Simulation summary

Task: estimate the HSE06 result for Ca4VF10 (space group C2/m, monoclinic).
Answer: computed band-gap energy 3.8 eV

Q: What does r²SCAN+rVV10 and r²SCAN give for Bi2Te2S (space group R3m, rhombohedral) (remark: signs depend on the cell's orientation)?
A: The piezoelectric coefficient d15 is -50.8 pC/N, the piezoelectric coefficient d22 is 19.6 pC/N, the piezoelectric coefficient d31 is 1.1 pC/N and the piezoelectric coefficient d33 is -21.9 pC/N.

Q: What does r²SCAN give for Ni3Ga2Al (space group P4/mmm, tetragonal)?
A: The Al quadrupolar coupling magnitude is 1.54 MHz and the highest nuclear quadrupole resonance frequency of aluminum is 0.463 MHz.

Task: estimate the r²SCAN result for Ca4UN4 (space group C2/m, monoclinic).
Answer: CBM effective mass 2.60 m_0

Task: estimate the r²SCAN result for Nb7B6C3 (space group Cmmm).
Answer: Nb 4d orbital occupancy per atom 4.0, B 2p orbital occupancy per atom 2.4, C 2p orbital occupancy per atom 3.2 and band center ε_2p − EF of occupied C states -4.28 eV

Q: What does r²SCAN give for an interstitial H atom neighboring an interstitial H atom in hafnon (HfSiO4)?
A: The metastable trap level Et − Ev (2+/+) is 4.56 eV, the metastable trap level Et − Ev (+/0) is 1.31 eV, the metastable trap level Et − Ev (0/-) is 5.91 eV and the metastable trap level Et − Ev (-/2-) is 3.35 eV.

Q: What does r²SCAN give for CsCa(CO3)F (space group P-62m)?
A: The largest squared electromechanical coupling factor for thickness-shear vibration is 0.0 %, the largest thin-film piezoelectric coefficient e31,f is 0.01 C m⁻² and the largest energy harvesting figure of merit e31,f²/ε is 0 GPa.

Q: What does r²SCAN+rVV10 give for rhombohedral NaBiO3 (0001) grown on orthorhombic InGaN2 (010) [wurtzite (10-10)]?
A: The ideal work of separation is 1.14 J/m2, the minimum interfacial distance is 2.15 Å and the interface dipole is -1.13 eV.

Task: estimate the r²SCAN+rVV10 result for V2Te9 (space group C2/c, monoclinic).
Answer: ∂Eg/∂p -162 meV/GPa, computed derivative of the band gap with respect to ln V 2.64 eV, computed aV (lowest direct gap) 2.56 eV, volume scaling exponent of the magnetic moment 0.47 and modulus of hydrostatic compression 16.3 GPa

Task: estimate the r²SCAN+SOC result for Rb2BrF7 (space group C2/c, monoclinic).
Answer: spin splitting of the valence band 0.00 meV, valence-band spin-splitting constant 0.00 eV Å, SOC-induced conduction-band spin splitting 0.00 meV and linear spin-splitting coefficient of the conduction band 0.00 eV Å

Task: estimate the r²SCAN result for Ga3Al2N2P3 (space group I-4m2).
Answer: hole effective mass mh* harmonically averaged over directions 0.279 m_0

Task: estimate the r²SCAN+SOC result for conduction-band electrons in MgZnTeSe (space group R3m, rhombohedral).
Answer: thermopower at 600 K for a doping level of 1e+18 cm⁻³ -357 μV K⁻¹, thermopower at 600 K for a doping level of 1e+19 cm⁻³ -178 μV K⁻¹ and thermopower at 600 K for a doping level of 1e+20 cm⁻³ -107 μV K⁻¹

Task: estimate the r²SCAN result for Ca5Al2 (space group R-3m, rhombohedral).
Answer: mass density 1.88 g/cm3, ΔE vs. competing phases 26 meV atom⁻¹, cohesive energy Ec 2.68 eV atom⁻¹ and Fermi-level density of states 0.27 per eV per atom

Q: What does r²SCAN give for InAuO2 (space group P63/mmc, hexagonal)?
A: The frequency of the lowest Γ-point optical mode (negative values denote imaginary frequencies) is 32.86 cm^-1.

Q: What does r²SCAN give for a random solid solution of BaZr0.905Sn0.095O3 (space group Pm-3m, cubic)?
A: The volume per atom is 15 Å³/atom.

Q: What does r²SCAN give for the 99Ru Mössbauer parameters of Mn2RuIr (space group P4/mmm, tetragonal)?
A: The ruthenium isomer shift referenced to metallic ruthenium is -0.06 mm/s, the Mössbauer quadrupole coupling of ruthenium is 0.18 mm/s, the principal component of the electric field gradient at the ruthenium site is 2.28 ×10²¹ V/m² and the asymmetry parameter η of the Ru EFG tensor is 0.00.